orthorhombic CsPbBr₃ (No. 62), uniaxial strain ∥ [010]: -1.6%; rSCAN; median of the optical transition energies: 6.363 eV
cubic MoFe₃ (No. 225); r2SCAN + spin-orbit coupling; μ_orb of Mo (spins ∥ a): 0.005 μB
tetragonal MnCuSi₂P₄ (No. 82); r²SCAN; largest atomic magnetic moment: 3.76 μB; saturation magnetisation μ_0M_s: 0.31 T; absolute spin polarisation at the Fermi level: 100 %; energy by which FM order is favored over the best competing order: 36 meV per magnetic atom
triclinic SeS₂ (No. 1); r2SCAN+rVV10; per-atom electron population of the occupied Se(4p) states: 4.0; band center ε_4p − E_VBM of occupied Se states: -2.90 eV; per-atom electron population of the occupied S(3p) states: 4.1; band center ε_3p − E_VBM of occupied S states: -3.54 eV